SrLaPd4Ge4 [P4/mmm] by DFT (r2SCAN) → nearest-neighbour spacing d(Ge–Ge) 2.53 Å, shortest Pd–Ge distance 2.53 Å, shortest La–Ge distance 3.35 Å, shortest Sr–Ge distance 3.37 Å
F7 Fr1 Hg2 [No. 65] by r2SCAN+rVV10 → shortest Hg–F distance 2.03 Å, shortest Fr–F distance 3.20 Å